Na3Fe(BO3)(PO4) in P2_1/m; r2SCAN+U; 2p orbital population per O atom (occupied states) 5.1; mean energy of the filled oxygen 2p states measured from the valence band edge -3.18 eV
Tl2GaTiBr6 in P-1; r2SCAN+U+rVV10; conduction-band effective mass at 7° from the a axis 1.4 m_e; effective mass of electrons at an angle of 21° to the normal of the ab plane 6.1 m_e
K2Fe2CrSe4 in C2/m; HSE06; calculated electronic band gap 1.53 eV
RbSnIO6 in P6_322; r²SCAN; E_hull 38 meV per atom; cohesive energy of the solid 3.63 eV atom⁻¹; density 4.60 g/cm^3; formation enthalpy with spin-orbit coupling -1.135 eV atom⁻¹
Mg2Al3CrS8 in R-3m, at 600 K; r²SCAN; frequency ω at which the normalized cumulative κ_L reaches 50% 70 cm^-1; frequency ω at which the normalized cumulative κ_L reaches 90% 220 cm^-1
Ta8Rh in I4/mmm; r²SCAN; D(E_F) with spin-orbit interaction 0.84 per eV per atom; E_coh (SOC) 7.43 eV atom⁻¹
RaGa2Po4 in I422; r2SCAN+rVV10; EFG V_zz (Ra) 6.07 ×10²¹ V/m²; EFG asymmetry parameter η at the Ra site 0.00; EFG V_zz (Ga) 0.51 ×10²¹ V/m²; EFG asymmetry parameter η at the Ga site 0.94; Ga NQCC (absolute value) 2.10 MHz; highest ν_NQR(Ga) 1.19 MHz
TiW3B4 in Pmm2; r²SCAN; electronic density of states at the Fermi level N(E_F) 0.34 per eV per atom
GdRh2In in P4/mmm; r²SCAN; magnetisation μ_0M 1.13 T; degree of spin polarisation at the Fermi energy 7 %
BaMg11Al in C2/m; r²SCAN; 5p orbital population per Ba atom (occupied states) 6.0; E_F-referenced center of mass of the occupied Ba 5p partial DOS -13.64 eV; 3p orbital population per Al atom (occupied states) 3.7; E_F-referenced center of mass of the occupied Al 3p partial DOS -2.35 eV
ZrIrSn in P-62m; r²SCAN; small-sphere absorption in water over the 400–700 nm range 8.6 μm²/μm³; small-sphere absorption in water over the 700–1350 nm range 3.5 μm²/μm³
AlGa3TeSeS2 in P1, P1 order with 0% unlike pairs; BEEF-vdW (remark: doubtful: it includes the strain energy of another functional's geometry); energy relative to the Cm ordering 29.04 meV per atom
Sr2SnBi4 in P-4m2; r2SCAN+rVV10; ρλ along the worst axis 139 ×10⁻¹⁶ Ω m²
2D heterostructure In2Se3-tet/In2Se3-oct; r2SCAN+rVV10 (remark: unreliable, as it has next to no gap); interfacial binding energy (E_b) 12.09 meV/Å^2; interlayer spacing 3.475 Å; interface dipole barrier -0.197 eV
Ba2AlV2F11 in P3_2; HSE06; calculated electronic band gap 3.81 eV
C24H22N2O4 in P-1, at 1.5 GPa; r2SCAN+D3(BJ); longest center-to-vertex distance in the H coordination polyhedron 1.093 Å
ZnPd3O6 in Cmmm; r²SCAN; conduction-band effective mass 0.66 m_e
Ge0.31Se0.33S0.36 glass; r2SCAN+rVV10 (remark: a learned potential made the glass); density 3.321 g/cm^3; E-modulus 14.566 GPa; mean coordination number (MCN) 2.620; average bond length 2.298 Å; ΔE_f -0.231 eV atom⁻¹
Ag6GeO4(SO4) in I4_1/amd, (101) slab, top layer a half layer of Ag2O2, then 2 O; r²SCAN; surface energy 0.49 J/m2
Ni2W(CN)8 in I4/mcm, at 300 K; r²SCAN; isochoric volumetric heat capacity 1.42 MJ/(m³ K)
AlGaN2(0001) contacted by Rh2Sb; r2SCAN with HSE06 band edges (remark: this method failed its lab check); n-type Schottky barrier 1.48 eV; p-type Schottky barrier 2.70 eV
dysprosium oxysulfate (Dy2O2(SO4)) in C2/c, at 300 K; r²SCAN; κ-weighted median phonon group velocity for transport along the most conductive direction 1.8 km/s; median phonon lifetime (heat-carrying modes, κ_max direction) 5.2 ps
CsNiRhF6 in P312; r2SCAN+U; V/N 17.9 Å^3/atom
Tm2OS2 in P21/c; r²SCAN; root-mean-square displacement of thulium atoms along a at 298 K 0.075 Å; rms vibrational amplitude of Tm in the b direction at 298 K 0.072 Å; square root of the c-axis mean-square displacement (MSD) of Tm at 298 K 0.074 Å; root-mean-square displacement of oxygen atoms along a at 298 K 0.076 Å; rms vibrational amplitude of O in the b direction at 298 K 0.075 Å; square root of the c-axis mean-square displacement (MSD) of O at 298 K 0.076 Å